Q: What does Boltzmann equation in the hybrid HSE06 give for B3 MgS?
A: The proportion of lattice thermal conductivity due to interband phonon tunnelling at 300 K (Boltzmann transport, HSE06) is 0.45 %, the ratio of largest to smallest principal lattice thermal conductivity at 300 K from the phonon Boltzmann equation at the HSE06 level is 1.00, the smallest principal value of the HSE06 BTE lattice thermal conductivity tensor at 300 K is 42.40 W/(m·K), the avg. phonon linewidth/frequency (300 K, BTE, HSE06) is 0.65 % and the Tr(κph)/3 at 300 K at the HSE06 level is 42.4 W/(m·K).

Task: estimate the Boltzmann equation in the hybrid HSE06 result for yttrium indium telluride (Y3InTe2) [Immm].
Answer: proportion of lattice thermal conductivity due to interband phonon tunnelling at 300 K (Boltzmann transport, HSE06) 2.01 % and avg. phonon linewidth/frequency (300 K, BTE, HSE06) 0.77 %

Task: estimate the Boltzmann equation in the hybrid HSE06 result for Y2O2(O2) [C2/m].
Answer: proportion of lattice thermal conductivity due to interband phonon tunnelling at 300 K (Boltzmann transport, HSE06) 1.16 %, ratio of largest to smallest principal lattice thermal conductivity at 300 K from the phonon Boltzmann equation at the HSE06 level 1.18, smallest principal value of the HSE06 BTE lattice thermal conductivity tensor at 300 K 15.11 W/(m·K), avg. phonon linewidth/frequency (300 K, BTE, HSE06) 1.23 % and Tr(κph)/3 at 300 K at the HSE06 level 16.9 W/(m·K)

Task: estimate the Boltzmann equation in the hybrid HSE06 result for potassium mercury oxide (K2HgO2) [I4/mmm].
Answer: proportion of lattice thermal conductivity due to interband phonon tunnelling at 300 K (Boltzmann transport, HSE06) 5.92 %, ratio of largest to smallest principal lattice thermal conductivity at 300 K from the phonon Boltzmann equation at the HSE06 level 1.54, smallest principal value of the HSE06 BTE lattice thermal conductivity tensor at 300 K 2.06 W/(m·K), avg. phonon linewidth/frequency (300 K, BTE, HSE06) 6.18 % and Tr(κph)/3 at 300 K at the HSE06 level 2.43 W/(m·K)

Q: What does Boltzmann equation in the hybrid HSE06 give for brunogeierite (Fe2GeO4)?
A: The proportion of lattice thermal conductivity due to interband phonon tunnelling at 300 K (Boltzmann transport, HSE06) is 5.30 % and the avg. phonon linewidth/frequency (300 K, BTE, HSE06) is 1.88 %.